Calculated properties

AuCuSnSb in P3m1; DFT-r2SCAN; volume of the unit cell: 84.48 Å³; number of formula units Z: 1; volume per atom: 21.12 Å³
tetragonal TiTaIn2 in P4/mmm, No. 123; MACE-MPA-0 (machine-learned potential); volume of the unit cell: 76.74 Å³; number of formula units Z: 1
trigonal Hf2ZrS4Te2 in P3m1, No. 156; rVV10; volume of the unit cell: 229.9 Å³; number of atoms in the cell: 9
rocksalt PbSe; DFT (LDA); volume of the unit cell: 225.7 Å³; number of atoms in the cell: 8; volume per atom: 28.21 Å³